First-principles data

MgGeSb2 (I-42d) by r2SCAN+rVV10 → unsigned quadrupole coupling constant (QCC) of Ge 3.48 MHz, highest Ge NQR frequency 0.580 MHz, electric field gradient Vzz at Sb -35.3 ×10²¹ V/m², (Vxx − Vyy)/Vzz at the Sb site 0.69, unsigned quadrupole coupling constant (QCC) of Sb 464 MHz, highest Sb NQR frequency 129 MHz
IrTiGe (Pnma) by r2SCAN → unsigned quadrupole coupling constant (QCC) of Ge 15.2 MHz, highest Ge NQR frequency 2.52 MHz